DFT results

[DFT (PBEsol)] MgGeP2 in I-42d: volume of the conventional unit cell = 350.4 Å³, number of formula units Z = 4
[r2SCAN+U] V2Cr3O10 in P42/mnm: unit cell volume = 291.0 Å³, number of atoms in the cell = 30